{"formula": "Zn2Si2SbAs3", "sg": "C2", "case": "Fe on Zn's site", "xc": "HSE06", "trap level E_t − E_v (0/-) [eV]": 1.25, "trap depth E_c − E_t (0/-) [eV]": 0.14}
{"formula": "anatase TiO2", "sg": "I41/amd", "case": "N on O's site next to interstitial H", "xc": "r²SCAN", "remark": "N_O–H_i(+6) may not be converged", "trap level E_t − E_v (6+/0) [eV]": 1.19}
{"formula": "wurtzite GaP", "sg": "P63mc", "case": "P on Ga's site", "xc": "HSE06", "remark": "further charges may be stable", "trap level E_t − E_v (2+/0) [eV]": 0.99, "trap depth E_c − E_t (2+/0) [eV]": 1.18, "trap level E_t − E_v (0/-) [eV]": 1.96, "trap depth E_c − E_t (0/-) [eV]": 0.20}
{"formula": "orthorhombic perovskite lanthanum scandium oxide", "case": "scandium self-interstitial", "xc": "HSE06", "trap level E_t − E_v (0/-) [eV]": 5.63, "trap depth E_c − E_t (0/-) [eV]": 0.21}